{"formula": "monoclinic Bi1 O4 Rb2 Sb1", "sg": "No. 5", "case": "-1.5% uniaxial deformation along [100]", "xc": "RS-DDH+SOC", "computed E_g (direct) [eV]": 3.830}